ZnSiH<sub>6</sub> in Imma, No. 74, neutral missing Zn atom, 32-site supercell by PBE => mean outward shift of the defect site's first shell of neighbours 0.143 Å, largest shift of a host atom 0.357 Å
A15 Mo<sub>3</sub>Al in Pm-3n, No. 223, neutral missing Al atom, 32-site supercell by PBE => mean outward shift of the defect site's first shell of neighbours -0.047 Å, largest shift of a host atom 0.048 Å
BaPtP in P213, neutral Pt-on-P antisite, 24-atom cell by PBE => mean outward shift of the defect site's first shell of neighbours 0.318 Å, largest shift of a host atom 0.320 Å
In<sub>3</sub>GaO<sub>6</sub> in R3, No. 146, neutral missing In atom (site 3 of 3), 40-site supercell by PBE => mean outward shift of the defect site's first shell of neighbours 0.181 Å, largest shift of a host atom 0.364 Å